Computed values

At the r2SCAN level, Y2Ti2Si3 (C2/c) shows a cell volume (Z = 20) of 2675 Å³. At the r2SCAN level, tetragonal AgGaGeSe<sub>4</sub> (No. 82) shows a volume of the conventional unit cell of 357.3 Å³ and a number of formula units Z of 2.